DFT results

1. HfSiO4 [I41/amd], F on O's site next to Ti on Hf's site: r2SCAN lowest calculated energy vs. the NN pair (charge +1, separation 4.04 Å) 0.24 eV, lowest calculated energy vs. the NN pair (charge +1, separation 4.24 Å) 0.22 eV, lowest calculated energy vs. the NN pair (charge +1, separation 4.35 Å) 0.24 eV, lowest calculated energy vs. the NN pair (charge +1, separation 4.53 Å) 0.24 eV, lowest calculated energy vs. the NN pair (charge +1, separation 4.89 Å) 0.24 eV